Task: estimate the r2SCAN's bands fitted to HSE06's (without spin-orbit coupling) result for LaAgOS [P4/nmm] (temperature: 900, bands: hse06, carriers: holes, doping: 19).
Answer: E$_{g}$ (HSE06) of the input bands 2.38 eV